Pb4S7Sn3 [R3m, #160] | PET-OMat-S (machine-learned potential) | formation enthalpy -0.50 eV atom⁻¹
AgInTe3Zn [Cm, #8], In vacancy defect (VIn), at the allowed chemical potentials that minimize its formation energy | r²SCAN+rVV10 with HSE06 band edges (remark: further charges may be stable) | formation energy with the Fermi level at midgap 1.22 eV
LaMnCoC2 [I-4m2] | DFT (r2SCAN) | critical temperature for antiferromagnetic order 641 K | molecular-field ordering temperature 863 K | Weiss temperature θ_W 578 K | total magnon bandwidth W_mag 426 meV | spin-wave velocity along the slowest direction 28 km s⁻¹
SrNiZn2Ga [P4/mmm] | DFT (r2SCAN) | electric field gradient V_zz at Sr 0.64 ×10²¹ V/m² | Sr quadrupolar asymmetry parameter η_Q 0.00 | Sr NQCC (absolute value) 4.76 MHz | max. NQR freq. (Sr) 0.793 MHz | electric field gradient V_zz at Ni 0.86 ×10²¹ V/m² | Ni quadrupolar asymmetry parameter η_Q 0.00
Ca2FeLiN2 [P42/mnm, #136] | DFT (r2SCAN) | electron band mass 1.10 m₀
L10 NbIr (100)/tetragonal Bi2O2Te (103) interface, coincidence cell 2 | r²SCAN+rVV10 | d_min (film–substrate) 2.00 angstrom | interfacial dipole -0.238 eV
ScNi2Zn [Immm] | HISS | volume 13.5 Å³ per atom
AuHK2O [P21/m, #11] | DFT (r2SCAN) | electron occupation of the 3p subshell per potassium atom 6.0 | band center ε_3p − E_VBM of occupied K states -12.60 eV | electron occupation of the 5d subshell per gold atom 9.9 | band center ε_5d − E_VBM of occupied Au states -1.56 eV | electron occupation of the 2p subshell per oxygen atom 5.2 | band center ε_2p − E_VBM of occupied O states -1.81 eV
LaMg10Pd2 [Fmmm, #69] | DFT (r2SCAN) | interband ε_2 at 0.5 eV 123 | interband ε_2 at 0.75 eV 68 | interband ε_2 at 1 eV 43 | interband ε_2 at 1.25 eV 29 | interband ε_2 at 1.5 eV 21 | interband ε_2 at 2 eV 15
Rb3LiCu2Br8 [C2/m] | r²SCAN+U+rVV10 | magnetization M 0.00 μB per atom
olivine-type Ca2Se4Si, Al at the Si position (AlSi), at the allowed chemical potentials that minimize its formation energy | r²SCAN+rVV10 with HSE06 band edges (remark: further charges may be stable) | formation energy with the Fermi level at midgap 0.05 eV
Imma BaAg2(011) on Fm-3m PtIn2(110) | r²SCAN+rVV10 | ideal work of separation 1.43 J m-2 | d_min (film–substrate) 2.84 angstrom | junction contact potential -2.18 eV